First-principles data

Crystal  Symmetry  Method  Remark  Result
AuCu3-type GdSn₃  -  hybrid DFT (HSE06)  not the ground state  unit-cell volume 104.2 Å³; number of formula units Z 1; volume per atom 26.06 Å³
Hf₇O₈N₄  P1  r2SCAN+rVV10  -  unit-cell volume 225.0 Å³; number of formula units Z 1
In2PbCl6  R3  vdW-DF-C09  -  unit-cell volume (hexagonal axes) 699.2 Å³; number of formula units Z 3
Au₂CdSiTe₄  I4̄2m  DFT (PBEsol)  -  unit-cell volume (16 atoms) 483.1 Å³
La₆IrP₂Se₃  C2/m  r2SCAN+rVV10  -  unit-cell volume 667.4 Å³; number of formula units Z 2
zinc blende aluminum phosphide  -  GFN1-xTB (tight binding)  -  unit-cell volume 172.0 Å³; number of atoms in the cell 8
Ta2HfNbC2  P-1  vdW-DF2  -  unit-cell volume (Z = 2) 183.2 Å³
La3BeAlS7  P63  DFT (r2SCAN)  -  unit-cell volume (Z = 2) 556.3 Å³
Zn-Cu-Al compound Zn₂CuAl₃  P3̄m1  DFT (PBEsol)  -  unit-cell volume 87.94 Å³; number of formula units Z 1; volume per atom 14.66 Å³
cubic Laves phase HfZn₂  -  DFT (PBE)  -  unit-cell volume 390.8 Å³; number of atoms in the cell 24
MgZnSnO4  Cm  MACE-MPA-0+D3(BJ) (machine-learned potential)  -  unit-cell volume (Z = 2) 180.7 Å³; volume per atom 12.91 Å³
Rb2PbO2  P-1  r2SCAN+rVV10  -  unit-cell volume (Z = 4) 489.2 Å³; volume per atom 24.46 Å³
AuCu I  -  MS2  -  unit-cell volume (Z = 1) 28.54 Å³
MgCu2Ag  Pmmn  DFT (PBEsol)  -  unit-cell volume (8 atoms) 113.9 Å³
nickel trialuminide (NiAl₃)  R3̄m  PET-OMat-S (machine-learned potential)  -  unit-cell volume (hexagonal axes) 173.5 Å³; number of formula units Z 3; volume per atom 14.46 Å³
CaCuAg  Imma  r2SCAN+rVV10  -  unit-cell volume (12 atoms) 230.8 Å³
hcp manganese  P6₃/mmc  DFT (PBE)  -  unit-cell volume (2 atoms) 21.39 Å³; volume per atom 10.70 Å³
strontium cadmium oxide Sr₂CdO₃  Immm  DFT (PBEsol)  -  unit-cell volume 191.8 Å³; number of atoms in the cell 12; volume per atom 15.98 Å³
Pb₂InSbO₆  P4/mmm  DFT (LDA)  -  unit-cell volume 132.3 Å³; number of atoms in the cell 10
zirconium palladium silicide ZrPd₃Si₃  Cmcm  DFT (r2SCAN)  -  unit-cell volume 422.0 Å³; number of atoms in the cell 28; volume per atom 15.07 Å³
Sc4FeRh3  I4/mmm  PET-OMat-S (machine-learned potential)  -  unit-cell volume 263.1 Å³; number of atoms in the cell 16
C₄H₆Se₄  P2₁/c  r2SCAN+D3(BJ)  -  unit-cell volume 360.5 Å³; number of formula units Z 2; volume per atom 12.88 Å³
vacancy-ordered double perovskite rubidium hexabromostannate  Fm3̄m  DFT (PBEsol)  -  unit-cell volume (36 atoms) 1200 Å³; volume per atom 33.34 Å³
Zr2Rh6C  Fm-3m  DFT (r2SCAN)  -  unit-cell volume 511.9 Å³; number of formula units Z 4
magnesium cadmium sulfide MgCdS₂  Amm2  PET-MAD-S 1.6 (machine-learned potential)  -  unit-cell volume 401.3 Å³; number of atoms in the cell 16
Ca2AgAuO4  C2/m  MACE-MPA-0 (machine-learned potential)  -  unit-cell volume 228.9 Å³; number of atoms in the cell 16
MgAgLa4HgSn  Pmmm  DFT (PBEsol)  -  unit-cell volume 227.5 Å³; number of formula units Z 1
WAlGe  Fdd2  DFT (r2SCAN)  -  unit-cell volume (Z = 8) 357.8 Å³
francium gold selenide FrAuSe  Cmcm  r2SCAN+rVV10  -  unit-cell volume 439.2 Å³; number of formula units Z 4
B2 ZnTi  Pm3̄m  PET-OMat-S (machine-learned potential)  -  unit-cell volume 31.14 Å³; number of atoms in the cell 2
tetraphosphorus triselenide (P₄Se₃)  Pnma  r2SCAN+rVV10  -  unit-cell volume 789.6 Å³; number of formula units Z 4; volume per atom 28.20 Å³
gallium metaphosphate (GaP₃O₉)  Cc  DFT (LDA)  -  unit-cell volume 605.1 Å³; number of atoms in the cell 52